Within r2SCAN meta-GGA, AsIn4P3 (Amm2) is found to have an explicit (electron-phonon) part of the temperature derivative of the energy gap at room temperature of -0.25 meV/K, an electron-phonon zero-point renormalization of the band gap (fixed lattice) of -38 meV and a constant-volume vibrational band-gap renormalisation at room temperature of -93 meV.
Ca2HfO4 (Pbam) was studied in r2SCAN meta-GGA, where its explicit (electron-phonon) part of the temperature derivative of the energy gap at room temperature equals -0.69 meV/K, its electron-phonon zero-point renormalization of the band gap (fixed lattice) equals -504 meV and its constant-volume vibrational band-gap renormalisation at room temperature equals -608 meV.
Sc6WO12 (R-3) was studied in r2SCAN meta-GGA, where its thermal expansion contribution to the band gap temperature coefficient at room temperature equals -0.01 meV/K, its implicit (lattice dilation) part of the zero-point bandgap correction equals -4 meV and its thermal expansion (TE) correction to the static-lattice bandgap at room temperature equals -5 meV.
Within r2SCAN meta-GGA, half-Heusler YNiBi (F-43m) is found to have an explicit (electron-phonon) part of the temperature derivative of the energy gap at room temperature of -0.17 meV/K, an electron-phonon zero-point renormalization of the band gap (fixed lattice) of -20 meV and a constant-volume vibrational band-gap renormalisation at room temperature of -56 meV.
Within r2SCAN meta-GGA, HfS5Y2 (Pnma) is found to have an explicit (electron-phonon) part of the temperature derivative of the energy gap at room temperature of -0.35 meV/K, an electron-phonon zero-point renormalization of the band gap (fixed lattice) of -106 meV and a constant-volume vibrational band-gap renormalisation at room temperature of -169 meV.
Within r2SCAN meta-GGA, F5InMg (C2/c) is found to have a rate of change of band-gap energy with temperature at room temperature of -2.07 meV/K, a zero-point renormalization of the band gap of -890 meV, a band gap renormalization at room temperature of -1246 meV, a change in band gap from 0 to 300 K of -356 meV and an average ion-clamped dielectric constant of 2.10.